Computed values

BiSbAs (space group #12); HSE; calculated band gap with spin-orbit coupling: 0.00 eV
ScTa4C4(110) (space group #87), Sc-terminated, with TaC beneath and, on the other side, TaC-terminated, with C beneath; r²SCAN; mean surface energy: 2.50 J/m²; mean tensile surface stress averaged over directions: 2.7 N/m
La2ZnIn (space group #123); r²SCAN; energy of formation: -0.48 eV per atom
BaCr2As2 (space group I4/mmm); r2SCAN + SOC; magnetic anisotropy constant: 0.69 MJ/m³; magnetic anisotropy energy: 0.24 meV per magnetic atom
La2Au4GeSi3 (space group P-4m2); r²SCAN; shear modulus: 40.6 GPa; Young's modulus: 109 GPa; Poisson ratio: 0.34; density: 10.1 g/cm³; hydrostatic bulk modulus: 113 GPa; universal anisotropy index: 0.25
amorphous Ni50Y50; r²SCAN (remark: a learned potential made the glass; this method failed its lab check); total thermal conductivity at 300 K: 4.38 W/(m K); electronic thermal conductivity at 300 K: 3.88 W/(m K); vibrational thermal conductivity at 300 K: 0.51 W/(m K)
BaAs2(011) (space group #7); r²SCAN (remark: may be polar); surface energy: 0.52 J/m²
langasite-type Sr3Al3NbSi2O14; r²SCAN; energy above hull: 0.0 meV/atom; cohesive energy: 6.40 eV/atom; density: 4.05 g/cm³
Ni2Zn (space group #12); r²SCAN; volume: 11.2 Å³ per atom
V2Mo2O7 (space group #2); r²SCAN; density: 5.85 g/cm³; energy above competing phases: 34 meV/atom; cohesive energy: 6.00 eV/atom; states at Fermi level: 0.10 per eV per atom
film of ZrGa2 on β-Ga2O3(100); r²SCAN; interface energy: -0.22 J/m²
Ca2TeO5 (space group #15), at 600 K; r²SCAN; cubic forces at classical thermal displacements percent of harmonic: 19; four phonon percent of heat carrying phonons scattering: 12; tunnelling percent of conductivity: 27